{"formula": "ditantalum nitride (0001)/lanthanum nitride (100) interface", "xc": "r2SCAN+rVV10", "shortest distance across the interface [Å]": 1.97, "interface dipole Δ [eV]": 2.88}
{"formula": "scandium monotelluride (10-10)/Ag2BaSnSe4(010) interface", "xc": "r2SCAN+rVV10", "shortest distance across the interface [Å]": 2.69, "interface dipole Δ [eV]": -0.63}
{"formula": "P63/mmc Nd(0001) on R-3m GeSb2Te4(0001)", "xc": "r2SCAN+rVV10", "shortest distance across the interface [Å]": 2.93, "interface dipole Δ [eV]": -1.12}
{"formula": "Pm-3m TmAu(111) on Fm-3m K2S(111)", "xc": "r2SCAN+rVV10", "shortest distance across the interface [Å]": 2.73, "interface dipole Δ [eV]": 2.31}